crystal & symmetry & method & result \\
\hline
hexagonal TiAlB4 & P6/mmm & r2SCAN & unit-cell volume 51.00 Å³; number of formula units Z 1 \\
hexagonal WN & P63mc & PBE & unit-cell volume 47.11 Å³; number of formula units Z 2 \\
Hf3ZrPt4Al2Bi2 & C2 & PBEsol & unit-cell volume 499.3 Å³; number of atoms in the cell 24 \\
orthorhombic ZrSn2O6 & Cmmm & HSE06 & unit-cell volume (36 atoms) 442.1 Å³ \\
rhombohedral AgSnSe2 & R-3m & r2SCAN+rVV10 & unit-cell volume (hexagonal axes) 271.9 Å³; number of formula units Z 3 \\
tetragonal YSeF & P4/nmm & rev-vdW-DF2 & unit-cell volume 106.2 Å³; number of formula units Z 2; volume per atom 17.70 Å³ \\
Ca2Ni & P-1 & PBEsol & unit-cell volume 166.1 Å³; number of atoms in the cell 6; volume per atom 27.68 Å³ \\
orthorhombic Ag2HgGeS2Te2 & Aem2 & PBEsol & unit-cell volume 851.0 Å³; number of atoms in the cell 32 \\
tetragonal IrSe2 & P42/mnm & r2SCAN & unit-cell volume 124.5 Å³; number of atoms in the cell 6; volume per atom 20.75 Å³ \\
rhombohedral CdHgZr2S6 & R32 & PBEsol & unit-cell volume (hexagonal axes) 661.8 Å³; number of formula units Z 3 \\
orthorhombic Li4TiO4 & Cmcm & r2SCAN & unit-cell volume (Z = 4) 355.0 Å³; volume per atom 9.860 Å³ \\
trigonal Ru3TiAl2 & P-3m1 & AM05 & unit-cell volume 81.14 Å³; number of formula units Z 1 \\
orthorhombic V5Pb & Cmmm & HISS+SOC & unit-cell volume (12 atoms) 173.7 Å³ \\
Sr3Ag & Pm-3m & PET-OMAD-S (machine-learned potential) & unit-cell volume 152.2 Å³; number of formula units Z 1 \\
NiCoMoS4 & P1 & r2SCAN+rVV10 & unit-cell volume 1002 Å³; number of formula units Z 9 \\
triclinic PrB2O4Br & P-1 & PBE & unit-cell volume (16 atoms) 228.2 Å³ \\
monoclinic Y2Cu2O5 & P21/m & r2SCAN+U & unit-cell volume 248.6 Å³; number of formula units Z 2; volume per atom 13.81 Å³ \\
CaMg2Hg3O6 & C2/m & LDA & unit-cell volume (24 atoms) 338.0 Å³ \\
SrGa2O4 & P21 & PBEsol & unit-cell volume (Z = 4) 401.6 Å³ \\
orthorhombic Cd5S3Se2 & Immm & r2SCAN & unit-cell volume 428.3 Å³; number of formula units Z 2 \\
orthorhombic KAg3ZrSe2S2 & Cmm2 & PBEsol & unit-cell volume (Z = 2) 478.1 Å³; volume per atom 26.56 Å³ \\
tetragonal Mg4VO5 & I4/m & r2SCAN & unit-cell volume 189.2 Å³; number of formula units Z 2 \\
CuGaC4N4 & P-43m & LDA & unit-cell volume 187.4 Å³; number of formula units Z 1; volume per atom 18.74 Å³ \\
monoclinic ThHfTe4I4 & C2 & r2SCAN+rVV10 & unit-cell volume 753.0 Å³; number of formula units Z 2 \\